Calculated properties

At the PBE0 level, a H–C defect pair (Hᵢ–C_B) in hexagonal boron nitride shows a transition level (+2/0) above Ev of 1.70 eV.
At the hybrid DFT (HSE06) level, a H–vacancy defect pair (Hᵢ–V_C) in cubic diamond (carbon) shows a donor level (+1/0) above Ev of 0.55 eV, a donor ionization energy (+1/0) of 4.75 eV, an acceptor ionization energy (0/−1) of 2.36 eV, an acceptor level (0/−1) below Ec of 2.95 eV, a double acceptor level (−1/−2) above Ev of 4.44 eV and a double acceptor level (−1/−2) below Ec of 0.87 eV.
According to hybrid DFT (HSE06), N substituting for S in Mg₂CdS₃ (No. 43) (Wyckoff site 16b, x = 0.0, y = 0.25, z = 0.37) has a triple donor level (+3/+2) above Ev of 0.06 eV, a triple donor level (+3/+2) below Ec of 3.51 eV, a double donor level (+2/+1) above Ev of 0.56 eV, a double donor level (+2/+1) below Ec of 3.01 eV, a donor level (+1/0) above Ev of 1.02 eV and a donor ionization energy (+1/0) of 2.56 eV.
According to hybrid DFT (HSE06), a C–B defect pair (Cᵢ–B_C) in 4H-silicon carbide (remark: B_C–C_i(+2) has rearranged away from the named sites; B_C–C_i(+1) has rearranged away from the named sites) has a double donor level (+2/+1) above Ev of 1.47 eV and a double donor level (+2/+1) below Ec of 1.67 eV.
According to DD-RSH-CAM, O vacancy in orthorhombic SrSnO3 (Pnma) (site 4c at 0.49 0.25 0.57) (remark: further charges may be stable) has a double donor level (+2/+1) above Ev of 3.56 eV, a double donor level (+2/+1) below Ec of 1.29 eV, a donor level (+1/0) above Ev of 3.73 eV and a donor ionization energy (+1/0) of 1.12 eV.
According to r²SCAN+rVV10 with HSE06 band edges, a Ga monovacancy in Sr₂GaSiP (No. 11) has a donor level (+1/0) above Ev of 0.43 eV and a donor ionization energy (+1/0) of 0.01 eV.
At the r²SCAN with HSE06 band edges level, N on O's site in Na2Sb4O7 (C2/c) (site 8f at 0.21 0.32 0.04) (remark: further charges may be stable) shows a double donor level (+2/+1) above Ev of 0.67 eV, a double donor level (+2/+1) below Ec of 3.37 eV, an acceptor ionization energy (0/−1) of 1.42 eV and an acceptor level (0/−1) below Ec of 2.62 eV.
According to r²SCAN with HSE06 band edges, a S-on-Si antisite in La₃AgSiS₇ (No. 173) has a double donor level (+2/+1) above Ev of 0.67 eV, a double donor level (+2/+1) below Ec of 2.13 eV, a donor level (+1/0) above Ev of 1.01 eV, a donor ionization energy (+1/0) of 1.79 eV, an acceptor ionization energy (0/−1) of 1.67 eV and an acceptor level (0/−1) below Ec of 1.13 eV.
At the r²SCAN with HSE06 band edges level, Be substituting for Al in zincblende aluminum arsenide (No. 216) shows an acceptor ionization energy (0/−1) of 0.10 eV and an acceptor level (0/−1) below Ec of 2.00 eV.
At the hybrid DFT (HSE06) level, a H interstitial defect in benitoite-type BaSnSi₃O₉ shows a transition level (+1/−1) above Ev of 4.30 eV and a transition level (+1/−1) below Ec of 1.50 eV.
According to hybrid DFT (HSE06), a Ta monovacancy in strontium gallium tantalate (Sr₂GaTaO₆) (No. 87) has a triple donor level (+3/+2) above Ev of 0.96 eV, a triple donor level (+3/+2) below Ec of 4.70 eV, a transition level (−1/−5) above Ev of 2.00 eV and a transition level (−1/−5) below Ec of 3.67 eV.
At the r²SCAN with HSE06 band edges level, F substituting for S in cubic sodium sulfide shows a donor level (+1/0) above Ev of 2.93 eV and a donor ionization energy (+1/0) of 0.60 eV.